{"formula": "AgIn2AsTe2", "sg": "I-4m2", "xc": "r2SCAN+rVV10", "mean on-site force constant Φ_ii of Ag [N/m]": 56, "mean on-site force constant Φ_ii of In [N/m]": 118, "mean on-site force constant Φ_ii of As [N/m]": 141, "mean on-site force constant Φ_ii of Te [N/m]": 111}